Calculated properties

r2SCAN+rVV10 run on EuAgSb (europium silver antimonide) [P63/mmc] finished: modulus of the Eu atomic spin moment with SO coupling = 6.86 μ_B, total spin magnetic moment with spin-orbit coupling = 6.98 μB per formula unit
r2SCAN+U run on Ce2AtBr5 [Pm] finished: modulus of the Ce atomic spin moment with SO coupling = 0.99 μ_B, total spin magnetic moment with spin-orbit coupling = 1.99 μB per formula unit